Computed values

| crystal | space group | functional | remark | result |
|---|---|---|---|---|
| Mn3Ga | Pmm2 | MACE-MPA-0 (machine-learned potential) | - | cell volume V (4 atoms) 49.19 Å³ |
| Hf2TaC2N | P3m1 | r²SCAN | - | cell volume V 70.68 Å³; number of atoms in the cell 6 |
| HfZrTi2V2Ru2 | P-4m2 | r²SCAN | not the ground state; doubtful | cell volume 132.2 Å³; number of formula units Z 1 |
| PuB6 | Pm-3m | r²SCAN | - | volume of the conventional unit cell 69.58 Å³; number of formula units Z 1 |
| Cd(OH)2·2H2O | C2/m | r²SCAN+rVV10 | - | cell volume 177.3 Å³; number of atoms in the cell 22; volume per atom 8.060 Å³ |
| NaLa5Mg4W4O24 | Cm | HSE | - | conventional cell volume (76 atoms) 962.9 Å³; volume per atom 12.67 Å³ |
| GaGeSe | R-3m | PET-OMat-S+D3(BJ) (machine-learned potential) | - | volume of the conventional unit cell (hexagonal axes, 18 atoms) 436.9 Å³; volume per atom 24.27 Å³ |
| α-Na2IrO3 | - | GGA-PBE | - | unit cell volume 282.0 Å³; number of formula units Z 4 |